First-principles data

Cs5Cd2Tl11 (space group Amm2) by DFT (r2SCAN) (remark: metallic, and in good metals electrons carry most of the heat) -> ratio of bulk to shear moduli (K/G) 1.74, longitudinal speed of sound 1.78 km s⁻¹, transverse sound velocity 1.02 km s⁻¹, Debye-averaged speed of sound 1.13 km s⁻¹, Debye temperature θ_D 99 K, lower limit of lattice thermal conductivity 0.18 W m⁻¹ K⁻¹
HfPd2Zn3 (space group P6/mmm) by DFT (r2SCAN) (remark: metallic, and in good metals electrons carry most of the heat) -> ratio of bulk to shear moduli (K/G) 2.60, longitudinal speed of sound 4.66 km s⁻¹, transverse sound velocity 2.35 km s⁻¹, Debye-averaged speed of sound 2.63 km s⁻¹, Debye temperature θ_D 313 K, lower limit of lattice thermal conductivity 0.83 W m⁻¹ K⁻¹